First-principles data

r2SCAN+rVV10 run on strontium lanthanum gallium selenide (Sr2LaGaSe5) (Cmc21) finished: ratio of bulk to shear moduli (K/G) = 2.04, speed of sound (longitudinal) = 3.68 km/s, transverse elastic wave velocity vt = 2.01 km/s, average speed of sound = 2.24 km/s, Debye temp. = 219 K, minimum lattice contribution to the thermal conductivity = 0.46 W/mK
HSE06 run on tetragonal zircon BiVO4 (I41/amd) finished: calculated E_gap = 3.73 eV
r2SCAN run on intermetallic Fe13Co2 (C2/m) finished: worst-axis ρ0λ = 10.8 ×10⁻¹⁶ Ω m², charge-current spin polarization Pj = 64 %
r2SCAN with HSE06 band edges run on calcium oxide (CaO2) (C2/c), N at the O position finished: E_ZPL (hole capture, initial charge -1) = 2.98 eV, relaxation energy E_rel (hole capture, initial charge -1) = 1.53 eV, average phonon energy for hole capture in charge state -1 = 71 meV, lower bound on the Huang–Rhys factor S for hole capture in charge state -1 = 21.6, classical nonradiative hole-trapping barrier (defect charge -1 before capture) = 0.34 eV, emission peak energy for radiative hole capture in charge state -1 = 1.44 eV
r2SCAN run on yttrium manganese germanide (Y4Mn7Ge6) (Im-3m) finished: Fermi-level density of states = 0.52 per eV per atom
HSE06 run on intermetallic ZrCoGa2 (Cmcm), (0 1 0) face, 9.4 Å film (remark: doubtful: it includes the strain energy of another functional's geometry) finished: E_surf = 1.88 J/m2
r2SCAN+rVV10 shifted to the HSE06 gap run on intermetallic Na2SrMgBi2 (Pmc21) finished: n (E ∥ a, λ = 589 nm) = 4.27, index of refraction for b-polarized light (589 nm) = 4.07, n (E ∥ c, λ = 589 nm) = 4.09
r2SCAN+rVV10 run on AlGaAs2(100) [zincblende (110)] covered by AuSn(10-11) (remark: this method failed a lab check: work of separation) finished: work of separation W_sep = 1.07 J/m2
r2SCAN+rVV10 run on (O2)Sb(Cl2)F6 (P-1) finished: elastic constant C24 = -4.3 GPa, elastic constant C25 = -0.2 GPa, elastic constant C26 = -0.9 GPa, elastic constant C34 = 2.9 GPa, elastic constant C35 = -2.6 GPa, elastic constant C36 = -0.7 GPa
HSE06 run on zinc vanadium oxide (ZnV2O4) (Cm) finished: high-frequency relative permittivity = 4.67, index of refraction (n) = 2.16, double refraction = 0.094, below-bandgap Fresnel reflectance = 0.135, electronic part of the polarisability (αel) = 9.84 Å³ per formula unit
r2SCAN run on barium iridium platinum germanide (Ba2IrPtGe) (P4/nmm) finished: wavelength of the reflectance dip = 480 nm, reflectance R(λ_dip) = 33 %
r2SCAN+rVV10 run on C2/m Pt3Si(10-1) on I41/amd Mg2NF(101) finished: minimum distance across the interface d_min = 1.72 angstrom, interface dipole potential = 2.36 eV
r2SCAN run on rubidium bismuth oxide (RbBiO2) (C2/c) finished: ratio of bulk to shear moduli (K/G) = 1.77, speed of sound (longitudinal) = 2.76 km/s, transverse elastic wave velocity vt = 1.57 km/s, average speed of sound = 1.74 km/s, Debye temp. = 187 K, minimum lattice contribution to the thermal conductivity = 0.43 W/mK
HSE06+D3(BJ) run on HfSn2Se6 (C2/m) finished: calculated E_gap = 0.78 eV
r2SCAN run on ZrTe3O8 (Ia-3) finished: formation energy relative to the convex hull = 0.0 meV/atom, cohesive energy = 4.69 eV per atom, calculated density = 5.41 g cm⁻³, ΔEf with SOC = -1.735 eV per atom
r2SCAN shifted to the HSE06 gap run on NaCa2C3H (P4/mbm) finished: RI (long-wavelength limit) = 2.41, high-frequency relative permittivity = 5.83, refractive index at 589 nm = 2.66, long-wavelength Δn = 0.225, double refraction for 589 nm light = 0.264, E_onset (direct absorption, α = 1/μm) = 2.60 eV